First-principles data

[DFT (r2SCAN)] Au2As (Fm-3m): unit-cell volume = 242.7 Å³, number of atoms in the cell = 12
[DFT (r2SCAN)] CoNi6Zn (#123): unit cell volume = 86.40 Å³, number of atoms in the cell = 8
[DFT (r2SCAN)] AlTi2N3 (#160): cell volume V (hexagonal axes) = 707.0 Å³, number of atoms in the cell = 72
[DFT (r2SCAN)] Cs2CaSiO4 (#29): volume of the conventional unit cell (Z = 8) = 1245 Å³
[PBE+U] Ag2MnSiO4 (#31): unit cell volume = 224.0 Å³, number of atoms in the cell = 16
[DFT (PBEsol)] BaSrZn2O4 (#38): unit cell volume = 229.8 Å³, number of formula units Z = 2
[DFT (PBEsol)] TlH3 (#221): unit cell volume = 59.15 Å³, number of formula units Z = 1
[DFT (r2SCAN)] delta-SrSiO3: unit cell volume (30 atoms) = 425.1 Å³
[DFT (r2SCAN)] Ce2SbN2 (#139): unit-cell volume (Z = 2) = 210.3 Å³
[SevenNet-l3i5 (machine-learned potential)] CuPt-ordered GaAlAs2 (#160): unit cell volume (hexagonal axes) = 284.8 Å³, number of formula units Z = 3
[DFT (PBEsol)] PtNi3HfSi (#156): unit cell volume = 158.9 Å³, number of atoms in the cell = 12, volume per atom = 13.24 Å³
[PET-OMAD-S (machine-learned potential)] Sc2In3Ga3N8 (#156): cell volume V = 217.9 Å³, number of formula units Z = 1, volume per atom = 13.62 Å³
[DFT (r2SCAN)] LiO3 (P42nm): volume of the conventional unit cell = 90.00 Å³, number of formula units Z = 2, volume per atom = 11.25 Å³
[DFT (PBEsol)] CsCl-type NdCd: volume of the conventional unit cell (2 atoms) = 55.10 Å³
[DFT (r2SCAN)] EuOsSi (P4/nmm): volume of the conventional unit cell (Z = 2) = 126.0 Å³
[DFT (r2SCAN)] Ba2ScO3 (Immm): cell volume V = 221.5 Å³, number of formula units Z = 2, volume per atom = 18.45 Å³
[PET-OMat-S+D3(BJ) (machine-learned potential)] Ba2ZnS3 (Pnma): cell volume V (Z = 4) = 634.2 Å³
[DFT (PBEsol)] Mo2N (#59): conventional cell volume (Z = 2) = 70.43 Å³, volume per atom = 11.74 Å³
[DFT (r2SCAN)] YRu2RhB2 (#65): unit cell volume = 156.7 Å³, number of atoms in the cell = 12
[hybrid DFT (HSE06)] LiNb3O8 (#14): conventional cell volume (48 atoms) = 549.6 Å³
[HSEsol] CsCuZnTiS4 (Pc): conventional cell volume (16 atoms) = 438.9 Å³
[r²SCAN+rVV10] LaAuTeS (#166): volume of the unit cell (hexagonal axes, Z = 6) = 677.8 Å³
[DFT (r2SCAN)] K2Au4S3 (#59): unit-cell volume (18 atoms) = 435.1 Å³
[r²SCAN-L] Ti4MoRu3 (#123): volume of the unit cell (Z = 1) = 119.1 Å³